Crystal & Symmetry & Method & Result & measured \\
\hline
C6H18Cl2N2O2 & P-1 & r2SCAN+rVV10 shifted to the HSE06 gap & refractive index at 589 nm (nearly perpendicular to the ab plane) 1.61; refractive index at 589 nm (at 44° from a) 1.63; refractive index at 589 nm (at 37° from b) 1.63 & - \\
RuAsTe & P2_1/c & r2SCAN shifted to the HSE06 gap & refractive index at 589 nm (at 54° from c) 4.83; refractive index at 589 nm (along b) 5.32; refractive index at 589 nm (at 30° from a) 5.08 & - \\
AgCuV2O6 & C2/c & r2SCAN shifted to the HSE06 gap & refractive index at 589 nm (at 17° from c) 2.64; refractive index at 589 nm (along b) 3.19; refractive index at 589 nm (at 39° from a) 3.56 & - \\
C13H16N2O9 & P2_1 & r2SCAN+rVV10 shifted to the HSE06 gap & refractive index at 589 nm (at 8° from c) 1.56; refractive index at 589 nm (along b) 1.69; refractive index at 589 nm (nearly perpendicular to the bc plane) 1.79 & - \\
BiAlGeO5 & C2/c & r2SCAN shifted to the HSE06 gap & refractive index at 589 nm (at 16° from a) 2.08; refractive index at 589 nm (along b) 2.13; refractive index at 589 nm (at 39° from c) 2.13 & - \\
Tl2GaAlS4 & I-4 & r2SCAN shifted to the HSE06 gap+SOC & refractive index at 589 nm (across c) 2.81; refractive index at 589 nm (along c) 2.56 & - \\
BiHg4S2Cl5 & P21 & r2SCAN+rVV10 shifted to the HSE06 gap & refractive index at 589 nm (along b) 2.33; refractive index at 589 nm (at 7° from a) 2.34; refractive index at 589 nm (nearly perpendicular to the ab plane) 2.56 & - \\
CuCoF4 & Cmmm & r2SCAN+U shifted to the HSE06 gap & refractive index at 589 nm (along a) 1.56; refractive index at 589 nm (along b) 1.60; refractive index at 589 nm (along c) 1.57 & - \\
Ca(PF6)F & P-1 & r2SCAN shifted to the HSE06 gap & refractive index at 589 nm (at 31° from b) 1.41; refractive index at 589 nm (nearly perpendicular to the bc plane) 1.42; refractive index at 589 nm (at 46° from c) 1.43 & - \\
CaPdF6 & R-3m & r2SCAN shifted to the HSE06 gap & refractive index at 589 nm (across c) 1.76; refractive index at 589 nm (along c) 1.91 & - \\
lisiguangite (BiCuPtS3) & - & r2SCAN shifted to the HSE06 gap+SOC & refractive index at 589 nm (along a) 4.39; refractive index at 589 nm (along b) 4.07; refractive index at 589 nm (along c) 4.40 & - \\
C16H14NPS2 & Pc & r2SCAN+rVV10 shifted to the HSE06 gap & refractive index at 589 nm (along b) 1.88; refractive index at 589 nm (at 27° from a) 1.91; refractive index at 589 nm (at 43° from c) 2.11 & - \\
BaNi(PO4)2 & P-3 & r2SCAN+U shifted to the HSE06 gap & refractive index at 589 nm (across c) 2.46; refractive index at 589 nm (along c) 2.57 & - \\
RbNi2Se3 & R-3m & r2SCAN shifted to the HSE06 gap & refractive index at 589 nm (across c) 4.17; refractive index at 589 nm (along c) 2.69 & - \\
Rb2Ge3Br8 & C2/m & r2SCAN+rVV10 shifted to the HSE06 gap & refractive index at 589 nm (at 8° from a) 2.12; refractive index at 589 nm (along b) 2.17; refractive index at 589 nm (nearly perpendicular to the ab plane) 2.19 & - \\
CaNi2TeO6 & R3 & r2SCAN+U shifted to the HSE06 gap & refractive index at 589 nm (across c) 2.01; refractive index at 589 nm (along c) 1.99 & - \\
CsK2ScCl6 & R3 & r2SCAN+rVV10 shifted to the HSE06 gap & refractive index at 589 nm (across c) 1.63; refractive index at 589 nm (along c) 1.62 & - \\
Cs2Fe(SO4)2·6H2O & P2_1/c & r2SCAN+U shifted to the HSE06 gap & refractive index at 589 nm (at 31° from a) 1.54; refractive index at 589 nm (along b) 1.55; refractive index at 589 nm (at 15° from c) 1.55 & refractive index 1.5069 (single crystal, at 656 nm, greatest principal value) \\
LiCeYS4 & Imma & r2SCAN+rVV10 shifted to the HSE06 gap & refractive index at 589 nm (along a) 2.53; refractive index at 589 nm (along b) 2.68; refractive index at 589 nm (along c) 2.68 & - \\
YNiNpO6 & P-31c & r2SCAN+U shifted to the HSE06 gap & refractive index at 589 nm (across c) 2.37; refractive index at 589 nm (along c) 2.21 & - \\
Tl2SnCl2F4 & C2/m & r2SCAN+rVV10 shifted to the HSE06 gap & refractive index at 589 nm (at 25° from c) 1.85; refractive index at 589 nm (along b) 1.88; refractive index at 589 nm (at 21° from a) 1.91 & - \\
MnAlF5 & Immm & r2SCAN+U shifted to the HSE06 gap & refractive index at 589 nm (along a) 1.43; refractive index at 589 nm (along b) 1.41; refractive index at 589 nm (along c) 1.42 & - \\
Ag2Al2Se3S & C2 & r2SCAN shifted to the HSE06 gap & refractive index at 589 nm (at 8° from a) 2.49; refractive index at 589 nm (nearly perpendicular to the ab plane) 2.55; refractive index at 589 nm (along b) 2.56 & - \\
K6Na3GaP4 & P6_3/mmc & r2SCAN+rVV10 shifted to the HSE06 gap & refractive index at 589 nm (across c) 3.02; refractive index at 589 nm (along c) 2.51 & - \\